Computed values

Q: What does r²SCAN give for β-RuP4 [P-1]?
A: The electron Frohlich coupling is 0.163, the electron polaron binding is 6.4 meV, the electron polaron mass is 0.51 m_e and the mean longitudinal polar phonon is 39 meV.

Q: What does r2SCAN+rVV10 give for Ag$_2$PTeSe$_4$ [P1]?
A: The plasma frequency is 1.94 eV, the rms Fermi velocity is 5.65 ×10⁵ m/s, the resistivity times mean free path is 78.0 ×10⁻¹⁶ Ω m², the lowest plasma frequency is 0.38 eV, the highest plasma frequency is 3.26 eV and the resistivity times mean free path along best axis is 27.9 ×10⁻¹⁶ Ω m².